Calculations on PtMo3GeSi3 (P4mm) (on the lattice of Ru3PtGeSi3) with PBEsol yield a density of states within about 0.2 eV of the Fermi energy of 0.702 states/eV per atom.

With MACE-MPA-0 (machine-learned potential), we obtain for FeRuBi2O6 (Cm) a lowest optical-branch frequency at the BZ center (negative for an imaginary mode) of -41.62 1/cm.

With r2SCAN, we obtain for Ga2InAg2 (C2/m) a 4s-projected electron count per Ga site in the occupied bands of 1.3, a centre of gravity of the occupied Ga 4s states with respect to the Fermi energy of -6.23 eV, a 4p-projected electron count per Ga site in the occupied bands of 2.2 and a centre of gravity of the occupied Ga 4p states with respect to the Fermi energy of -3.45 eV.

Calculations on BaSc2O(BO3)2 (R32) with r2SCAN (remark: signs depend on the cell's orientation) yield a r11 of -2.73 pm/V and a r41 of -0.03 pm/V.